DFT results

r2SCAN predicts that tetragonal ZrMn2Pt9 intermetallic [P4/mmm, No. 123] has an enthalpy of formation of -0.71 eV atom⁻¹.
r2SCAN predicts that rhombohedral Cs2ThU3O12 (cesium thorium uranium oxide) [R-3m, No. 166] has an E_hull of 30 meV/atom, a cohesive energy Ec of 6.47 eV atom⁻¹, a mass per unit volume of 6.44 g/cm³ and a SOC-corrected formation energy of -3.298 eV atom⁻¹.
r2SCAN gives monoclinic vanadyl arsenate [P21/c, No. 14] a G-modulus of 42.0 GPa, a Young's modulus (Y) of 96.6 GPa, a Poisson's coefficient ν of 0.15, a mass per unit volume of 4.01 g/cm³, a bulk modulus under hydrostatic loading of 33.4 GPa and a universal anisotropy index A^U of 3.0.
r2SCAN gives PbCu2SiS4 [P3221] an energy offset between the first and second valence bands of 0.00 eV.
r2SCAN predicts that titanium substituting for gallium (TiGa) in a-Ga0.4O0.6 (mean over sites, EF = EV, reference phases ω-Ti and α-Ga) (remark: the same calculation in HSE06 failed its lab check; a learned potential made the glass; only 3 of 6 sites gave a value) has an E_form for charge state 0 of -2.35 eV.
HSE06 predicts that tetragonal BeSiAs2 [P-4m2, No. 115] has a magnetization M of 0.00 μB/atom.
r²SCAN+rVV10 gives P42/mnm RuO2(100) on Fm-3m MgO(100), fit 2 a shortest nearest-neighbor distance across the interface of 2.01 angstrom and a dipole potential step across the interface of 1.83 eV.
r2SCAN gives tetragonal Cs4Mg3Cl10 (cesium magnesium chloride) [I4/mmm, No. 139] a r2SCAN-calculated gap in the absence of spin-orbit effects of 5.28 eV.